Crystal  Space group  Theory  Electric field gradient Vzz at Pb [×10²¹ V/m²]  Pb-site field-gradient asymmetry parameter  Electric field gradient Vzz at La [×10²¹ V/m²]  La-site field-gradient asymmetry parameter  La NQCC (absolute value) [MHz]  max. NQR freq. (La) [MHz]
PbLa2Br2  R-3m  r²SCAN+rVV10  -2.27  0.00  3.48  0.00  17.3  3.72